formula  space group  functional  net magnetic moment [μB/formula unit]
WCl4  C2/m, monoclinic  revPBE  0.00